Compound & Space group & Theory & Result \\
\hline
AlSi2Zr2 & No. 127 & DFT-PBE & volume of the conventional unit cell 173.3 Å³; number of atoms in the cell 10 \\
PaOSBr & R3m & r²SCAN+rVV10 & unit cell volume (hexagonal axes, 12 atoms) 261.8 Å³ \\
BiHf2O24Ti9 & No. 3 & DFT-HSE06 & volume of the unit cell 779.8 Å³; number of atoms in the cell 72 \\
O8WZn6 & No. 225 & PET-OMAD-S (machine-learned potential) & unit cell volume 648.2 Å³; number of atoms in the cell 60; volume per atom 10.80 Å³ \\